Simulation summary

According to DFT-r2SCAN, Sr2Cu(BO3)2 (C2/m, No. 12) has a specific heat at constant volume at 298 K of 0.527 kJ/(kg K). At the r²SCAN+U level, BaMn2O(PO4)2 (C2, No. 5) shows a specific heat at constant volume at 298 K of 0.524 kJ/(kg K). According to DFT-r2SCAN, Li3Ga(BO3)2 (P-1) has a specific heat at constant volume at 298 K of 0.897 kJ/(kg K). According to r²SCAN+U, MnNbO3 (P-1, No. 2) has a specific heat at constant volume at 298 K of 0.500 kJ/(kg K). According to r²SCAN+rVV10, Pb2InI5 (I4/mcm, No. 140) has a specific heat at constant volume at 298 K of 0.170 kJ/(kg K). According to r²SCAN+U, MgFe2SnO6 (R3, No. 146) has a specific heat at constant volume at 298 K of 0.537 kJ/(kg K). According to r²SCAN+U, ZnCo2SbO6 (P1) has a specific heat at constant volume at 298 K of 0.478 kJ/(kg K). At the r²SCAN+U level, MnAlCrO4 spinel (Imma, No. 74) shows a specific heat at constant volume at 298 K of 0.625 kJ/(kg K). According to DFT-r2SCAN, Hg-1212 (Ba2CaCu2HgO6) has a specific heat at constant volume at 298 K of 0.347 kJ/(kg K). According to DFT-r2SCAN, Ge3P4 (P-43m) has a specific heat at constant volume at 298 K of 0.449 kJ/(kg K). At the DFT-r2SCAN level, Ca2B2O5 (P212121) shows a specific heat at constant volume at 298 K of 0.791 kJ/(kg K). At the DFT-r2SCAN level, HgBeSe2 (I-42d, No. 122) shows a specific heat at constant volume at 298 K of 0.243 kJ/(kg K).